Calculated properties

compound; space group; method; result
Ti₃Ta₆Mo₂W; Immm; EAM (force field); "volume of the unit cell 412.9 Å³; number of atoms in the cell 24; volume per atom 17.20 Å³"
Ta3W13; Amm2; r2SCAN; "unit cell volume (Z = 2) 518.7 Å³; volume per atom 16.21 Å³"
CaY₃Pd₄; Im3̄m; PBEsol; "volume of the conventional unit cell 331.0 Å³; number of formula units Z 2"
Ba3AlGe2; Pnma; r2SCAN; "cell volume V 833.5 Å³; number of atoms in the cell 24; volume per atom 34.73 Å³"
CaAuAl₆; P4/mmm; HSE06; "volume of the conventional unit cell 158.4 Å³; number of formula units Z 1"
fcc calcium; -; PBE; "unit cell volume (4 atoms) 168.8 Å³; volume per atom 42.19 Å³"
IrPd₃; Pm3̄m; PET-OMat-S (machine-learned potential); unit cell volume (Z = 1) 59.92 Å³
CdHg₄Se₃Te₂; Imm2; Stillinger-Weber (force field); "cell volume 605.3 Å³; number of atoms in the cell 20; volume per atom 30.27 Å³"
Ag6TaNbS8; P-4m2; r2SCAN+D3(BJ); "cell volume 431.7 Å³; number of formula units Z 1"
VMo₃; Immm; r2SCAN; cell volume (8 atoms) 120.0 Å³
NaLi₂As; Fm3̄m; r2SCAN+rVV10; "conventional cell volume 258.4 Å³; number of atoms in the cell 16"
baddeleyite-type hafnium oxide; -; r2SCAN+rVV10; "cell volume V 137.0 Å³; number of atoms in the cell 12"
Ag2Au3Sb; Cmmm; r2SCAN; unit cell volume (12 atoms) 224.5 Å³
GaIn₄As₄N; Imm2; HSE06; "cell volume 485.4 Å³; number of formula units Z 2"
Li₄Au₂GaPb; R3m; MACE-MPA-0 (machine-learned potential); volume of the unit cell (hexagonal axes, 24 atoms) 407.6 Å³
YInB₂N₄; Pmmm; PET-MAD-S 1.6 (machine-learned potential); unit cell volume (Z = 1) 86.27 Å³
Mg₂HgSe₃; Cc; r2SCAN+rVV10; "unit-cell volume 646.6 Å³; number of atoms in the cell 24; volume per atom 26.94 Å³"
TlTaF₆; R3̄m; r2SCAN; unit cell volume (hexagonal axes, Z = 3) 406.3 Å³
MgYCu₂; Fm3̄m; PBEsol; "unit cell volume (Z = 4) 282.3 Å³; volume per atom 17.64 Å³"
Hf3Cu2AgS8; R-3m; r2SCAN+SOC; unit cell volume (hexagonal axes, 42 atoms) 843.7 Å³
InGaAlP3; Cm; GFN1-xTB (tight binding); "volume of the unit cell (Z = 2) 276.8 Å³; volume per atom 23.07 Å³"
PbCaSb4O12; P-31m; MACE-MPA-0 (machine-learned potential); "cell volume 262.1 Å³; number of atoms in the cell 18"
TiRh; P4/mmm; optB86b-vdW; cell volume (Z = 1) 29.32 Å³
HfTi₃Si₈; Imm2; MACE-MPA-0 (machine-learned potential); "unit cell volume 355.1 Å³; number of formula units Z 2"